According to r2SCAN meta-GGA, Ca3Ag2Zn (Cmmm) has a N(E_F) of 0.75 per eV per atom.
At the r2SCAN meta-GGA level, NbMo3Fe8 (P3m1) shows a N(E_F) of 0.60 per eV per atom.
According to r2SCAN meta-GGA, Y8IrAg2 (C2/m) has a N(E_F) of 0.65 per eV per atom.
According to r2SCAN meta-GGA, ZrPdPtZn (I-4m2) has a N(E_F) of 0.28 per eV per atom.